According to r²SCAN, CsCaZrF7 [Cmcm] has a volume per atom of 16.9 Å^3/atom.